DFT results

According to r²SCAN, rhombohedral Sr₃MoO₆ (R3̄) (remark: without LO-TO splitting) has a highest phonon wavenumber at q = 0 (without LO–TO splitting) of 752 cm⁻¹.
According to GW (G0W0@PBE), orthorhombic HgBr₂ (Cmc2₁) (at a pressure of 3 GPa) has a calculated E_g (direct) of 2.425 eV. Experimentally, HgBr2 (Cmc21) at ambient pressure has a band gap of 3.6 eV.
According to r²SCAN, Mg2Zn (I4/mcm) has a shear modulus of 15.3 GPa, an elastic modulus (E) of 41.9 GPa, a lateral contraction ratio ν of 0.36, a ρ of 3.25 g/cm3, a modulus of hydrostatic compression of 51.4 GPa and a universal anisotropy index A^U of 5.2.
At the r²SCAN level, tetragonal La₂Ni₃AgSb₄ (P4̄m2) shows a V_zz(La) of -1.29 ×10²¹ V/m², a lanthanum electric field gradient (EFG) asymmetry parameter of 0.89, a magnitude of e²qQ/h at the La site of 6.41 MHz, a highest nuclear quadrupole resonance frequency of lanthanum of 1.26 MHz, a V_zz(Ag) of -1.08 ×10²¹ V/m² and a silver electric field gradient (EFG) asymmetry parameter of 0.00.
At the AM05 level, monoclinic Ta₅Al (C2/m) (at a pressure of 3 GPa) shows a near-Fermi-level density of states (DOS, window half-width ≈ 0.2 eV) of 0.814 states/eV per atom.
At the HSE06 + SOC level, hole transport in rhombohedral CaSb₂Te₄ (R3̄m) shows a S at carrier concentration 1e+18 cm⁻³ and T = 600 K of 470 μV K⁻¹, a S at carrier concentration 1e+19 cm⁻³ and T = 600 K of 297 μV K⁻¹, a S at carrier concentration 1e+20 cm⁻³ and T = 600 K of 134 μV K⁻¹ and a S at carrier concentration 1e+21 cm⁻³ and T = 600 K of 49 μV K⁻¹.
At the r2SCAN+U level, monoclinic In₂UBr₆ (P2₁/c) shows an effective hole mass 24° away from the [101] direction of 2.5 m_0, an effective hole mass 9° away from the [101̄] direction of 4.0 m_0 and a hole effective mass along [010] of 9.8 m_0.
At the r2SCAN + SOC level, Ag2ZnSnS4 (I-4) (remark: The undoped crystal's own electrons and holes change the coefficient by 10 μV/K or more up to 10¹⁸ per cm³ at 900 K, and the second set's often at heavier doping and lower temperature too. Those values hang on the gap, and on giving electrons and holes the same relaxation time. r2SCAN usually makes a gap too narrow. HSE06 gives these bands a gap of 1.63 eV) shows an intrinsic thermopower at 600 K with a scattering rate proportional to the density of states of -794 μV K⁻¹ and an intrinsic thermopower at 900 K with a scattering rate proportional to the density of states of -519 μV K⁻¹.
At the r²SCAN level, orthorhombic Mg₅Rh₆P (Immm) shows a DOS at E_F of 0.30 per eV per atom.
At the HSE level, tetragonal Lu₂MnO₂Se₂ (P4̄m2) shows a calculated smallest direct band-gap energy E_g,dir of 3.19 eV.
According to r2SCAN+rVV10, a Ti(0001) coating on Ti-terminated Ti₃SiC₂(0001) (remark: this method failed its lab check) has a work of separation of 4.11 J m⁻² and a work of adhesion (lesser of the work of separation and twice the metal surface energy) of 4.11 J m⁻².
At the r²SCAN level, hexagonal Ga₂(SeO₃)₃ (P6₃/m) (at 600 kelvin) shows an ω at 50% κ_ph accumulation of 41 cm⁻¹ and an ω at 90% κ_ph accumulation of 121 cm⁻¹.
According to r²SCAN, tetragonal YPd₉Au₂ (P4/mmm) (remark: metallic, and in good metals electrons carry most of the heat) has a bulk/shear modulus ratio of 3.41, a longitudinal sound velocity of 4.25 km/s, a transverse wave speed c_T of 1.95 km/s, an average acoustic velocity of 2.20 km/s, a Debye temperature of 259 K and an amorphous limit of the lattice thermal conductivity of 0.71 W/(m K).
According to r²SCAN, rhombohedral Ba₃Bi(BO₃)₃ (R3̄) has a bulk modulus of 75 GPa.
According to r2SCAN+rVV10, amorphous Hf₁₉.₈Lu₁₂.₃Al₄O₆₄ (remark: a learned potential made the glass) has a harmonic specific heat at 500 K of 0.328 J g⁻¹ K⁻¹ and a harmonic specific heat at 600 K of 0.339 J g⁻¹ K⁻¹.
According to r2SCAN + SOC, trigonal MgCd₇O₈ (P3m1) (remark: The undoped crystal's own electrons and holes change the coefficient by 10 μV/K or more up to 10¹⁹ per cm³ at 600 K and up to 10²⁰ at 900 K, and the second set's often at heavier doping and lower temperature too. Those values, of which some even have their sign reversed, hang on the gap, and on giving electrons and holes the same relaxation time. r2SCAN usually makes a gap too narrow. HSE06 gives these bands a gap of 1.45 eV) has an intrinsic Seebeck coefficient along the a axis at 300 K of -696 μV K⁻¹, an intrinsic Seebeck coefficient along the a axis at 600 K of -338 μV K⁻¹, an intrinsic Seebeck coefficient along the a axis at 900 K of -228 μV K⁻¹, a Seebeck coefficient S_c of the undoped material at 300 K of -761 μV K⁻¹, a Seebeck coefficient S_c of the undoped material at 600 K of -375 μV K⁻¹ and a Seebeck coefficient S_c of the undoped material at 900 K of -254 μV K⁻¹.
According to r²SCAN, orthorhombic Pd₂SnBi (Pmmn) has a calculated energy band gap of 0.00 eV.
According to r2SCAN+U+rVV10 shifted to the HSE06 gap, tetragonal Fr₂MoOCl₅ (I4mm) has a RI at 589 nm (polarization ⊥ c) of 1.90 and a refractive index along the c axis at 589 nm of 1.93.
At the r²SCAN level, Nb5VRu2 (I4/mmm) shows a d_NN(Nb–Nb) of 2.76 angstrom, a Nb–Ru nearest-neighbor distance of 2.76 angstrom and a Nb–V nearest-neighbor distance of 2.76 angstrom.
According to r²SCAN, orthorhombic Mg₁₄GaAl (Amm2) has a V_zz(Ga) of 2.09 ×10²¹ V/m², a gallium electric field gradient (EFG) asymmetry parameter of 0.21, a magnitude of e²qQ/h at the Ga site of 8.65 MHz, a highest nuclear quadrupole resonance frequency of gallium of 4.36 MHz, a V_zz(Al) of 1.17 ×10²¹ V/m² and an aluminum electric field gradient (EFG) asymmetry parameter of 0.23.
According to r2SCAN + SOC, hole transport in monoclinic MgZn₂(AsO₄)₂ (P2₁/c) has a highest power factor normalised by the relaxation time at 300 K of 15 ×10¹⁰ W/(m K² s), a highest power factor normalised by the relaxation time at 600 K of 16 ×10¹⁰ W/(m K² s) and a highest power factor normalised by the relaxation time at 900 K of 15 ×10¹⁰ W/(m K² s).
At the HSE06 + SOC level, In₂Te₅(I) shows an undoped thermopower at 600 K with ∇T along the direction of best electrical conduction of -310 μV K⁻¹, an undoped thermopower at 900 K with ∇T along the direction of best electrical conduction of -275 μV K⁻¹, a thermoelectric power of the undoped crystal along its least conducting principal axis at 600 K of -583 μV K⁻¹ and a thermoelectric power of the undoped crystal along its least conducting principal axis at 900 K of -434 μV K⁻¹.
At the r²SCAN level, a monoclinic In₂Sn(001) slab (C2/m) (6.5-Å-thick slab) shows a mean nearest-neighbour distance of 3.079 angstrom, a slab thickness d between the centres of the outermost atoms of 4.704 angstrom and a shortest interatomic contact of 3.061 angstrom.
At the r²SCAN level, trigonal Nb₂V₄W₃ (P3̄m1) shows a C11 of 281 GPa, a C12 of 190 GPa, a C13 of 208 GPa, a C33 of 267 GPa, a C44 of 57.1 GPa and a C14 of -28.3 GPa.